Simulation summary

formula & space group & method & result \\
\hline
Ac3Pt5Si & P-62m & r2SCAN meta-GGA & unit cell volume 217.5 Å³; number of formula units Z 1 \\
Ni2AuSn4 & R-3m & r2SCAN meta-GGA & unit cell volume (hexagonal axes) 413.8 Å³; number of atoms in the cell 21 \\
hexagonal Ti$_{6}$BAs$_{2}$ & P$\bar{6}$2m & DFT-LDA & unit cell volume (9 atoms) 126.4 Å³; volume per atom 14.05 Å³ \\
trigonal Ga$_{3}$InTe$_{4}$ & P3m1 & PBE+D3(BJ) & unit cell volume 249.0 Å³; number of atoms in the cell 8 \\
Al3BAs4 & P-43m & r2SCAN+D3(BJ) & unit-cell volume (Z = 1) 161.7 Å³; volume per atom 20.22 Å³ \\
RuAg2SOF4 & Cm & r2SCAN+rVV10 & cell volume V (18 atoms) 255.7 Å³ \\
rhombohedral Zr$_{2}$HfS$_{3}$Se$_{3}$ & R3 & r2SCAN+D3(BJ) & volume of the conventional unit cell (hexagonal axes, 27 atoms) 646.3 Å³ \\
orthorhombic SnIn$_{2}$ZnP$_{4}$ & Amm2 & DFT (PBEsol) & unit cell volume 381.5 Å³; number of formula units Z 2 \\